[SevenNet-l3i5 (machine-learned potential)] Ru4SiGe3 (R3, #146): unit-cell volume (hexagonal axes) = 346.1 Å³, number of formula units Z = 3, volume per atom = 14.42 Å³
[DFT-r2SCAN] Ca19CrS20 (P21): unit cell volume = 1822 Å³, number of formula units Z = 2
[DFT-r2SCAN] Ti3WNi2 (P4/mmm, #123): cell volume V = 85.62 Å³, number of atoms in the cell = 6, volume per atom = 14.27 Å³
[MACE-MPA-0 (machine-learned potential)] B2 CoHf (Pm-3m, #221) (remark: not the ground state): volume of the unit cell = 31.20 Å³, number of formula units Z = 1